First-principles data

## Nb2Rh2Pd in C2/m
DFT-r2SCAN results
energy of formation: -0.40 eV per atom

## triclinic C16H19NO3 in P-1, #2
r2SCAN+rVV10 results
electron mass (at 17° from a): 2.3 m_e
electron mass (at 15° from [101]): 4.8 m_e
electron mass (at 5° from the normal to the ac plane): 33 m_e